First-principles data

1. cubic ordered In0.25Ga0.75Sb [P-43m]: a fit to the RPA's screening (on r²SCAN's bands) inverse range of the screening 1.13 Å⁻¹
2. K2BeSe2 [Ibam]: a fit to the RPA's screening (on r²SCAN's bands) inverse range of the screening 1.19 Å⁻¹